First-principles data

[r2SCAN meta-GGA] Nb₃AgSe₆ (P6₃/mcm): energy above hull = 18 meV/atom, cohesive energy = 4.62 eV/atom, states at Fermi level = 0.51 per eV per atom, unenhanced Sommerfeld coefficient = 11.9 mJ/(mol K²), density = 6.33 g/cm³
[PBEsol+DMFT] Nb₃Sc (P6₃/mmc): electronic heat capacity coefficient γ = 15.388 mJ/(mol K²)